DFT results

Q: What does MS1 give for rhombohedral Pb2Mg5S4Se3 (R3m) (using the Hg2Mg5S4Se3 cell parameters)?
A: The calculated electronic band gap is 1.2 eV.

Q: What does HSE06 hybrid DFT give for rhombohedral MgCd4S5 (R3m)?
A: The calculated electronic band gap is 2.4 eV.

Task: estimate the HSE06 hybrid DFT result for monoclinic Dy4Si3S12 (P21/c) (remark: 4f levels left out).
Answer: calculated electronic band gap 3.3 eV

Task: estimate the r2SCAN+rVV10 result for hexagonal CdSnSSe (P-6m2).
Answer: calculated electronic band gap 0.2 eV